crystal & space group & functional & remark & total magnetic moment [μB per formula unit] \\
\hline
wolframite-type NiMoO4 & - & r2SCAN+U & - & 0.00 \\
Sc4Mg3Cu & P4/mmm, #123 & LDA & - & 0.00 \\
CoFeSe4 & P2_1/c, #14 & r²SCAN & - & 1.00 \\
V4O9 & Pbcn, #60 & r2SCAN+U & the magnetic order is undecided & 2.00 \\
La3CeO4Se3 & Amm2, #38 & r²SCAN & - & 0.00 \\
FeScSe3 & C2/m, #12 & r2SCAN+rVV10 & - & 0.00 \\
La12In3Ga & P4/mmm, #123 & r²SCAN & - & 2.73 \\
Li8Mn3Sn4O15 & C2/m, #12 & r2SCAN+U & - & 0.00 \\
Ba3Ga2Al4 & P-6m2 & r²SCAN & - & 0.1 \\
SrPbSeS & P4/mmm, #123 & r2SCAN+rVV10 & - & 0.00 \\
HfGe2O6 & C2/c & r²SCAN & - & 0.00 \\
Fe3GaSn2 & P6/mmm, #191 & r²SCAN & - & 0.00 \\